{"compound": "triclinic CsSnS3", "space_group": "P-1, no. 2", "method": "MPB, on r²SCAN with the gap of HSE06", "minimum waveguide pitch (two guides, λ = 450 nm) [nm]": 563}